{"formula": "C6H8ClNO2", "sg": "P-1", "xc": "r2SCAN+rVV10", "electron effective mass mn* (density of states) [m0]": 7.3, "300 K effective density of conduction-band states NC [cm⁻³]": 5e+20, "energy distance from the lowest conduction band to the next [eV]": 0.05, "valence-band hole effective mass [m0]": 2.6, "mdh* [m0]": 3.0, "Nv at room temperature [cm⁻³]": 1.3e+20}
{"formula": "Pb2PuCl8", "sg": "C2/m", "xc": "r2SCAN+rVV10", "electron effective mass mn* (density of states) [m0]": 16, "300 K effective density of conduction-band states NC [cm⁻³]": 1.6e+21, "energy offset of the next same-spin conduction band [eV]": 0.24, "energy separation to the opposite-spin conduction band minimum [eV]": 1.04, "valence-band hole effective mass [m0]": 3.9, "mdh* [m0]": 5.9}
{"formula": "CuScSnSe3", "sg": "P21/m", "xc": "r²SCAN", "electron effective mass mn* (density of states) [m0]": 1.2, "300 K effective density of conduction-band states NC [cm⁻³]": 3.5e+19, "energy distance from the lowest conduction band to the next [eV]": 0.33, "valence-band hole effective mass [m0]": 1.1, "mdh* [m0]": 1.6, "Nv at room temperature [cm⁻³]": 4.9e+19}
{"formula": "BiRuO4", "sg": "C2/c", "xc": "r²SCAN", "electron effective mass mn* (density of states) [m0]": 1.4, "300 K effective density of conduction-band states NC [cm⁻³]": 4.3e+19, "energy offset of the next same-spin conduction band [eV]": 0.50, "valence-band hole effective mass [m0]": 0.51, "mdh* [m0]": 0.62, "Nv at room temperature [cm⁻³]": 1.2e+19}
{"formula": "Cs4PuO5", "sg": "I4", "xc": "r2SCAN+rVV10", "electron effective mass mn* (density of states) [m0]": 20, "300 K effective density of conduction-band states NC [cm⁻³]": 2.2e+21, "energy offset of the next same-spin conduction band [eV]": 0.10, "mdh* [m0]": 22, "Nv at room temperature [cm⁻³]": 2.5e+21, "separation of the two highest valence bands in the VBM spin channel [eV]": 0.78}
{"formula": "Ra2AtBrF2", "sg": "P4mm", "xc": "r2SCAN+rVV10", "electron effective mass mn* (density of states) [m0]": 0.26, "300 K effective density of conduction-band states NC [cm⁻³]": 3.4e+18, "energy distance from the lowest conduction band to the next [eV]": 0.29, "valence-band hole effective mass [m0]": 1.9, "mdh* [m0]": 4.3, "Nv at room temperature [cm⁻³]": 2.2e+20}
{"formula": "indium orthotantalate", "sg": "Cmmm", "xc": "r²SCAN", "electron effective mass mn* (density of states) [m0]": 0.81, "300 K effective density of conduction-band states NC [cm⁻³]": 1.8e+19, "energy distance from the lowest conduction band to the next [eV]": 1.61, "valence-band hole effective mass [m0]": 2.1, "mdh* [m0]": 2.0, "Nv at room temperature [cm⁻³]": 7.1e+19}
{"formula": "MgFeScO4", "sg": "Imma", "xc": "r2SCAN+U", "electron effective mass mn* (density of states) [m0]": 6.4, "300 K effective density of conduction-band states NC [cm⁻³]": 4.1e+20, "energy offset of the next same-spin conduction band [eV]": 0.05, "valence-band hole effective mass [m0]": 2.8, "mdh* [m0]": 4.9, "Nv at room temperature [cm⁻³]": 2.7e+20}
{"formula": "Cs2NaTlAs2", "sg": "Ibam", "xc": "r2SCAN+rVV10", "electron effective mass mn* (density of states) [m0]": 2.6, "300 K effective density of conduction-band states NC [cm⁻³]": 1.1e+20, "energy distance from the lowest conduction band to the next [eV]": 0.00, "valence-band hole effective mass [m0]": 0.77, "mdh* [m0]": 0.96, "Nv at room temperature [cm⁻³]": 2.3e+19}
{"formula": "BaAu2GeSeS3", "sg": "P1", "xc": "r2SCAN+rVV10", "electron effective mass mn* (density of states) [m0]": 0.34, "300 K effective density of conduction-band states NC [cm⁻³]": 4.9e+18, "energy distance from the lowest conduction band to the next [eV]": 1.48, "valence-band hole effective mass [m0]": 0.51, "mdh* [m0]": 0.64, "Nv at room temperature [cm⁻³]": 1.3e+19}
{"formula": "Ag2AlBS4", "sg": "I-4", "xc": "r²SCAN", "electron effective mass mn* (density of states) [m0]": 0.26, "300 K effective density of conduction-band states NC [cm⁻³]": 3.3e+18, "energy distance from the lowest conduction band to the next [eV]": 0.12, "valence-band hole effective mass [m0]": 1.1, "mdh* [m0]": 2.8, "Nv at room temperature [cm⁻³]": 1.2e+20}
{"formula": "galena (lead monosulfide)", "sg": "Fm-3m", "xc": "HSE06 + spin-orbit coupling", "electron effective mass mn* (density of states) [m0]": 0.24, "300 K effective density of conduction-band states NC [cm⁻³]": 2.9e+18, "valence-band hole effective mass [m0]": 0.10, "mdh* [m0]": 0.23, "Nv at room temperature [cm⁻³]": 2.8e+18, "experiment": "hole mass = 0.1 m_e (approximate)"}
{"formula": "NiPtCl6", "sg": "P-31c", "xc": "r2SCAN+U+rVV10", "electron effective mass mn* (density of states) [m0]": 11, "300 K effective density of conduction-band states NC [cm⁻³]": 8.9e+20, "energy offset of the next same-spin conduction band [eV]": 0.00, "valence-band hole effective mass [m0]": 6.0, "mdh* [m0]": 13, "Nv at room temperature [cm⁻³]": 1.2e+21}
{"formula": "C6H16F2N2O6SU", "sg": "P-1", "xc": "r2SCAN+rVV10", "electron effective mass mn* (density of states) [m0]": 25, "300 K effective density of conduction-band states NC [cm⁻³]": 3.1e+21, "energy distance from the lowest conduction band to the next [eV]": 0.07, "valence-band hole effective mass [m0]": 37, "mdh* [m0]": 12, "Nv at room temperature [cm⁻³]": 1.1e+21}
{"formula": "K3GaH6", "sg": "Cmc21", "xc": "r²SCAN", "electron effective mass mn* (density of states) [m0]": 2.2, "300 K effective density of conduction-band states NC [cm⁻³]": 8.3e+19, "energy distance from the lowest conduction band to the next [eV]": 0.00, "valence-band hole effective mass [m0]": 2.5, "mdh* [m0]": 6.3, "Nv at room temperature [cm⁻³]": 4e+20}
{"formula": "Pm2Cl3", "sg": "C2/m", "xc": "r2SCAN+rVV10", "electron effective mass mn* (density of states) [m0]": 3.6, "300 K effective density of conduction-band states NC [cm⁻³]": 1.7e+20, "energy distance from the lowest conduction band to the next [eV]": 0.14, "valence-band hole effective mass [m0]": 2.9, "mdh* [m0]": 4.1, "Nv at room temperature [cm⁻³]": 2.1e+20}